Calculations on holes in TiNb(PO4)3 (space group R3c) with r2SCAN + spin-orbit coupling (remark: The holes are so heavy that they may hop rather than move in bands, which the calculation assumes) yield a S at carrier concentration 1e+18 cm⁻³ and T = 300 K of 722 uV/K, a S at carrier concentration 1e+19 cm⁻³ and T = 300 K of 524 uV/K, a S at carrier concentration 1e+20 cm⁻³ and T = 300 K of 330 uV/K and a S at carrier concentration 1e+21 cm⁻³ and T = 300 K of 146 uV/K.
Calculations on valence-band holes in thallium indium disulfide-III (space group P6_3/mmc, No. 194) with r2SCAN + spin-orbit coupling (remark: The undoped crystal's own electrons and holes change the coefficient by 10 μV/K or more up to 10¹⁸ per cm³ at 600 K and up to 10¹⁹ at 900 K, and the second set's often at heavier doping and lower temperature too. Those values hang on the gap, and on giving electrons and holes the same relaxation time. r2SCAN usually makes a gap too narrow. HSE06 gives these bands a gap of 0.82 eV) yield a S at carrier concentration 1e+18 cm⁻³ and T = 300 K of 478 uV/K, a S at carrier concentration 1e+19 cm⁻³ and T = 300 K of 282 uV/K and a S at carrier concentration 1e+20 cm⁻³ and T = 300 K of 104 uV/K.
With r2SCAN + spin-orbit coupling, we obtain for valence-band holes in CaAs2 (space group P2_1/m, No. 11) (remark: The undoped crystal's own electrons and holes change the coefficient by 10 μV/K or more up to 10¹⁹ per cm³ at 300 K, up to 10¹⁹ at 600 K and up to 10²⁰ at 900 K, and the second set's often at heavier doping and lower temperature too. Those values, of which some even have their sign reversed, hang on the overlap, and on giving electrons and holes the same relaxation time. r2SCAN can close a real gap) a S at carrier concentration 1e+20 cm⁻³ and T = 300 K of 43 uV/K and a S at carrier concentration 1e+21 cm⁻³ and T = 300 K of 37 uV/K.
With HSE06 + spin-orbit coupling, we obtain for electrons in CuSiAsS (space group R3m) a S at carrier concentration 1e+18 cm⁻³ and T = 300 K of -484 uV/K, a S at carrier concentration 1e+19 cm⁻³ and T = 300 K of -289 uV/K, a S at carrier concentration 1e+20 cm⁻³ and T = 300 K of -118 uV/K and a S at carrier concentration 1e+21 cm⁻³ and T = 300 K of -41 uV/K.
With HSE06 + spin-orbit coupling, we obtain for electron carriers in calcium dialuminate (CaAl4O7) (space group C2/c, No. 15) a S at carrier concentration 1e+18 cm⁻³ and T = 300 K of -385 uV/K, a S at carrier concentration 1e+19 cm⁻³ and T = 300 K of -196 uV/K and a S at carrier concentration 1e+20 cm⁻³ and T = 300 K of -60 uV/K.
With HSE06 + spin-orbit coupling, we obtain for electrons in ZrGe2O6 (space group C2/c) a S at carrier concentration 1e+18 cm⁻³ and T = 300 K of -488 uV/K, a S at carrier concentration 1e+19 cm⁻³ and T = 300 K of -295 uV/K, a S at carrier concentration 1e+20 cm⁻³ and T = 300 K of -134 uV/K and a S at carrier concentration 1e+21 cm⁻³ and T = 300 K of -41 uV/K.
With HSE06 + spin-orbit coupling, we obtain for electron carriers in Sc2Rh5GeB2 (space group P4/mbm, No. 127) a S at carrier concentration 1e+18 cm⁻³ and T = 300 K of -11 uV/K, a S at carrier concentration 1e+19 cm⁻³ and T = 300 K of -11 uV/K, a S at carrier concentration 1e+20 cm⁻³ and T = 300 K of -11 uV/K and a S at carrier concentration 1e+21 cm⁻³ and T = 300 K of -9 uV/K.
With HSE06 + spin-orbit coupling, we obtain for electrons in Bi2GeO5 (space group Cmc21) a S at carrier concentration 1e+18 cm⁻³ and T = 300 K of -445 uV/K, a S at carrier concentration 1e+19 cm⁻³ and T = 300 K of -252 uV/K, a S at carrier concentration 1e+20 cm⁻³ and T = 300 K of -97 uV/K and a S at carrier concentration 1e+21 cm⁻³ and T = 300 K of -14 uV/K.
With HSE06 + spin-orbit coupling, we obtain for electron carriers in palladium selenite (PdSeO3) (space group C2/m, No. 12) a S at carrier concentration 1e+18 cm⁻³ and T = 300 K of -555 uV/K, a S at carrier concentration 1e+19 cm⁻³ and T = 300 K of -358 uV/K, a S at carrier concentration 1e+20 cm⁻³ and T = 300 K of -170 uV/K and a S at carrier concentration 1e+21 cm⁻³ and T = 300 K of -37 uV/K.
Calculations on electron carriers in Cu2MgSiSe4 (space group Pmn2_1, No. 31) with r2SCAN + spin-orbit coupling yield a S at carrier concentration 1e+18 cm⁻³ and T = 300 K of -272 uV/K, a S at carrier concentration 1e+19 cm⁻³ and T = 300 K of -106 uV/K and a S at carrier concentration 1e+20 cm⁻³ and T = 300 K of -40 uV/K.
Calculations on valence-band holes in rhombohedral lanthanum tungsten nitride with HSE06 + spin-orbit coupling yield a S at carrier concentration 1e+18 cm⁻³ and T = 300 K of 635 uV/K, a S at carrier concentration 1e+19 cm⁻³ and T = 300 K of 437 uV/K, a S at carrier concentration 1e+20 cm⁻³ and T = 300 K of 244 uV/K and a S at carrier concentration 1e+21 cm⁻³ and T = 300 K of 86 uV/K.
With r2SCAN+U + spin-orbit coupling, we obtain for electron carriers in Sr2CoTaO6 (space group Fm-3m, No. 225) a S at carrier concentration 1e+18 cm⁻³ and T = 300 K of -670 uV/K, a S at carrier concentration 1e+19 cm⁻³ and T = 300 K of -472 uV/K, a S at carrier concentration 1e+20 cm⁻³ and T = 300 K of -273 uV/K and a S at carrier concentration 1e+21 cm⁻³ and T = 300 K of -85 uV/K.
Calculations on valence-band holes in BaSbO2Cl (space group Cmcm, No. 63) with HSE06 + spin-orbit coupling yield a S at carrier concentration 1e+18 cm⁻³ and T = 300 K of 679 uV/K, a S at carrier concentration 1e+19 cm⁻³ and T = 300 K of 480 uV/K, a S at carrier concentration 1e+20 cm⁻³ and T = 300 K of 282 uV/K and a S at carrier concentration 1e+21 cm⁻³ and T = 300 K of 90 uV/K.
With r2SCAN + spin-orbit coupling, we obtain for valence-band holes in Ag3TaSe2S2 (space group Cmm2, No. 35) a S at carrier concentration 1e+18 cm⁻³ and T = 300 K of 533 uV/K, a S at carrier concentration 1e+19 cm⁻³ and T = 300 K of 341 uV/K, a S at carrier concentration 1e+20 cm⁻³ and T = 300 K of 183 uV/K and a S at carrier concentration 1e+21 cm⁻³ and T = 300 K of 70 uV/K.
With HSE06 + spin-orbit coupling, we obtain for valence-band holes in ZnBeS2 (space group Pmn2_1, No. 31) a S at carrier concentration 1e+18 cm⁻³ and T = 300 K of 542 uV/K, a S at carrier concentration 1e+19 cm⁻³ and T = 300 K of 344 uV/K, a S at carrier concentration 1e+20 cm⁻³ and T = 300 K of 150 uV/K and a S at carrier concentration 1e+21 cm⁻³ and T = 300 K of 41 uV/K.
With HSE06 + spin-orbit coupling, we obtain for valence-band holes in AgMg2GaS4 (space group I-42m, No. 121) a S at carrier concentration 1e+18 cm⁻³ and T = 300 K of 737 uV/K, a S at carrier concentration 1e+19 cm⁻³ and T = 300 K of 539 uV/K, a S at carrier concentration 1e+20 cm⁻³ and T = 300 K of 343 uV/K and a S at carrier concentration 1e+21 cm⁻³ and T = 300 K of 161 uV/K.